{"formula": "monoclinic CaCo5O10", "sg": "Cc", "xc": "r2SCAN+U", "net magnetic moment [μB per formula unit]": 0.00}
{"formula": "monoclinic RbCoAsCl6", "sg": "C2", "xc": "r2SCAN+U+rVV10", "net magnetic moment [μB per formula unit]": 3.00}
{"formula": "tetragonal CsRbRuCl4Br2", "sg": "I-4m2", "xc": "MS-PBEl", "remark": "another spin order may be lower", "net magnetic moment [μB per formula unit]": 2.00}
{"formula": "NiSnSe", "sg": "Pca21", "xc": "DFT-r2SCAN", "net magnetic moment [μB per formula unit]": 0.00}
{"formula": "monoclinic LaFeC2", "sg": "Cc", "xc": "DFT (LDA)", "net magnetic moment [μB per formula unit]": 0.00}
{"formula": "trigonal PdPt3Sn4", "sg": "P-3m1", "xc": "DFT-r2SCAN", "net magnetic moment [μB per formula unit]": 0.00}
{"formula": "orthorhombic Mn4Fe3NiGe4", "sg": "Imm2", "xc": "DFT-r2SCAN", "remark": "another spin order may be lower", "net magnetic moment [μB per formula unit]": 19.94}
{"formula": "orthorhombic Ba2Fe13O22", "sg": "Cmce", "xc": "DFT-PBEsol", "remark": "another spin order may be lower", "net magnetic moment [μB per formula unit]": 26.00}
{"formula": "monoclinic Zr3Ga9H", "sg": "Cm", "xc": "DFT-r2SCAN", "net magnetic moment [μB per formula unit]": 0.00}
{"formula": "tetragonal Rb5RhTeO2", "sg": "P4/mmm", "xc": "DD-r2SCANH", "remark": "another spin order may be lower", "net magnetic moment [μB per formula unit]": 2.00}
{"formula": "tetragonal Cs3Ca2Br4Cl3", "sg": "I4/mmm", "xc": "r2SCAN0", "net magnetic moment [μB per formula unit]": 0.00}
{"formula": "zircon-type thulium vanadate", "xc": "HISS", "remark": "other calculations of this phase find no net moment", "net magnetic moment [μB per formula unit]": 2.00}